Calculated properties

When SrLaI4 (C2/c, monoclinic) is calculated with r2SCAN+rVV10, the CIELAB lightness is 42, the CIELAB a* is 3, the yellowness (b*) is 1 and the C* (CIELAB color) is 3.